Computed values

Ag2HgSnTe3S (Cm, No. 8) by r2SCAN+rVV10 with HSE06 band edges -> p-type doping limit above the VBM 0.11 eV, n-type doping limit below the CBM 0.04 eV
Co2PdNb4Se12 (C2/m, No. 12), hole-type charge carriers by r2SCAN+SOC (remark: The undoped crystal's own electrons and holes change the coefficient by 10 μV/K or more up to 10²⁰ per cm³ at 300 K, up to 10²¹ at 600 K and up to 10²¹ at 900 K, and the second set's often at heavier doping and lower temperature too. Those values, of which some even have their sign reversed, hang on the overlap, and on giving electrons and holes the same relaxation time. r2SCAN can close a real gap) -> S (300 K, doping 1e+18 cm⁻³) -29 μV/K, S (300 K, doping 1e+19 cm⁻³) -26 μV/K, S (300 K, doping 1e+21 cm⁻³) 20 μV/K
amorphous Ge35Te52S13 (at.%) by r2SCAN with HSE06's shift (remark: a learned potential made the glass; this method failed a lab check: Tauc gap, between like materials) -> calculated E_Tauc 0.585 eV
(001)-oriented Zr3Sb surface (P4_2/n, No. 86) by r²SCAN -> WF 3.9 eV
Cu3Ga (Imm2, No. 44) by r²SCAN -> reflectance (λ = 450 nm) 58 %, reflectance (λ = 550 nm) 56 %, reflectance (λ = 633 nm) 75 %, reflectance (λ = 650 nm) 77 %
La4Bi3Se (P2/c, No. 13) by r2SCAN+rVV10 -> G-modulus 32.4 GPa, E-modulus 81.7 GPa, Poisson's ratio σ 0.26, theoretical density 7.63 g/cm^3, B 57.4 GPa, universal anisotropy factor AU 1.8
CsSnCO3F (P-6m2, No. 187) by GGA-PBEsol -> atomic volume 17 Å³ per atom
TlPb2Cl5 (P2_1/c, No. 14) by r2SCAN shifted to the HSE06 gap+SOC -> energy at which direct absorption first reaches 1 per micrometre 3.71 eV, calculated optical absorption onset relative to Eg 0.06 eV, energy at which direct absorption first reaches 10 per micrometre 3.98 eV, absorption coefficient at 589 nm from direct transitions 0.00 per μm, ideal solar cell efficiency η (thickness L = 0.5 μm, direct absorption) 0.5 %
Ca4TlPbN2 (Amm2, No. 38) by r²SCAN -> formation energy -0.8 eV per atom
Ba6AsS2I3 (C2/m, No. 12) by r2SCAN+rVV10 -> electric field gradient Vzz at As 2.15 ×10²¹ V/m², η of the EFG at As 0.06, unsigned quadrupole coupling constant (QCC) of As 16.2 MHz, highest NQR transition frequency for As 8.09 MHz, electric field gradient Vzz at S 0.73 ×10²¹ V/m², η of the EFG at S 0.02
Pt4ZnSi3 (Pm, No. 6) by r²SCAN -> unscreened Drude plasma energy 4.18 eV, smallest principal Drude plasma energy ħω_p 3.08 eV, first (lowest) plasmon energy 19.59 eV, percentage of solar radiation absorbed by an opaque slab 51 %, visible light transmittance of a 10 nm film 24 %, energy width ΔE of the hyperbolic window 0.15 eV
LiBeBO3 (P-1) by HSE -> high-frequency dielectric constant 2.58, refractive index n 1.61, birefringence 0.083, sub-gap reflectivity R 0.054, electronic polarizability αe 4.16 Å³ per formula unit
HT-TiPtGe (Pnma, No. 62) by r2SCAN+SOC (remark: The undoped crystal's own electrons and holes change the coefficient by 10 μV/K or more up to 10²⁰ per cm³ at 300 K, up to 10²¹ at 600 K and up to 10²¹ at 900 K, and the second set's often at heavier doping and lower temperature too. Those values hang on the overlap, and on giving electrons and holes the same relaxation time. HSE06 gives these bands no gap) -> electrical conductivity per relaxation time σ/τ of the undoped material at 300 K 12 ×10¹⁸ per Ω m s, electrical conductivity per relaxation time σ/τ of the undoped material at 600 K 20 ×10¹⁸ per Ω m s, electrical conductivity per relaxation time σ/τ of the undoped material at 900 K 27 ×10¹⁸ per Ω m s
RuAgF6 (R-3, No. 148) by PBEsol+SOC -> maximum local spin moment 1.961 Bohr magnetons, maximum absolute site-resolved orbital moment m_orb 0.028 Bohr magnetons
In2Al3P5 (R3m) by GGA-PBEsol -> unit cell dimension a 3.981 Å, unit cell dimension c 48.85 Å, theoretical density 3.458 g/cm^3, nearest-neighbor distance averaged over all atoms 2.408 Å, smallest first-neighbour distance of phosphorus 2.354 Å, longest P bond length in the first coordination shell 2.546 Å
FeAl3 (P4_2/mnm, No. 136) by r²SCAN -> formation energy -0.2 eV per atom; vs measured: FeAl3 (C2/m): formation enthalpy = -27 kcal/mol (298 K)